Calculated properties

r2SCAN predicts that Ni10YCa (space group Pmmm) has a net magnetization of 0.37 μB/atom. r2SCAN predicts that Ni7Co5 (space group Cmmm) has a net magnetization of 1.19 μB/atom. r²SCAN+U predicts that MnBF5 (space group C2/c) has a net magnetization of 0.00 μB/atom. r²SCAN+U gives ZnNiMnO(PO4)2 (space group Pnma) a net magnetization of 0.07 μB/atom. r²SCAN+U predicts that K2Zn4Mn2Si4O15 (space group Imm2) has a net magnetization of 0.00 μB/atom. r2SCAN gives Au7Pd5 (space group C2/m) a net magnetization of 0.00 μB/atom. r²SCAN+rVV10 predicts that La2C2N (space group C2/m) has a net magnetization of 0.00 μB/atom. r2SCAN gives Np3CeCs2O12 (space group R-3m) a net magnetization of 0.06 μB/atom. r2SCAN predicts that perovskite RuYO3 has a net magnetization of 0.00 μB/atom. r²SCANh predicts that Sr3CaO4 (space group Pm-3m) has a net magnetization of 0.00 μB/atom. r²SCAN+rVV10 gives La2SbTe (space group R-3m) a net magnetization of 0.00 μB/atom. r2SCAN gives Y3MnGa12 (space group P4/mmm) a net magnetization of 0.23 μB/atom. r2SCAN predicts that Co9Ti4 (space group R-3m) has a net magnetization of 0.84 μB/atom. PBEsol gives Pt5TiSi (space group P4/mmm) a net magnetization of 0.00 μB/atom. r2SCAN predicts that CuSb (space group P63/mmc) has a net magnetization of 0.00 μB/atom. WC gives GdSH (space group P4/nmm) a net magnetization of 2.33 μB/atom. r²SCAN+rVV10 predicts that Ga2TcGe (space group Cmce) has a net magnetization of 0.00 μB/atom. vdW-DF2 gives Ni4Pt4Fe (space group I4/mmm) (ε_[100] = -2.4%, uniaxial) a net magnetization of 0.72 μB/atom. HISS gives Ni6Co2FeMn3 (space group Pmm2) (under biaxial strain of +2% in the (001) plane) a net magnetization of 1.84 μB/atom. r²SCAN+U predicts that FeLa2LiO6 (space group R-3) has a net magnetization of 0.00 μB/atom. r²SCAN+D3(BJ) predicts that NbReSSe3 (space group P3m1) (remark: doubtful: the cells may be in different spin or electronic states, so their differences needn't come from the stated change) has a net magnetization of 0.17 μB/atom. r2SCAN predicts that Ni5Mn4 (space group I4/mmm) (remark: not the ground state) has a net magnetization of 2.02 μB/atom. r2SCAN predicts that Nb2Ba5O10 (space group Cmc21) has a net magnetization of 0.00 μB/atom. r2SCAN predicts that Ir3Co (space group C2/m) has a net magnetization of 0.00 μB/atom. r2SCAN predicts that Sn2Co4Fe3 (space group P-3m1) has a net magnetization of 1.60 μB/atom. r²SCAN+rVV10 gives Sn6HgLu3 (space group Cmmm) a net magnetization of 0.00 μB/atom. r2SCAN gives Fe2ZrAl (space group Fm-3m) a net magnetization of 0.00 μB/atom. r²SCAN+rVV10 gives molybdic anhydride (space group C2/m) a net magnetization of 0.00 μB/atom. r2SCAN gives Rh3MgY4O12 (space group P-1) a net magnetization of 0.05 μB/atom. r²SCAN+rVV10 gives AlGaCaSe4 (space group P4/nbm) a net magnetization of 0.00 μB/atom. HSE06 predicts that MoWO4 (space group P21) has a net magnetization of 0.00 μB/atom. HSE06 predicts that RhPdMnHf (space group F-43m) has a net magnetization of 1.25 μB/atom.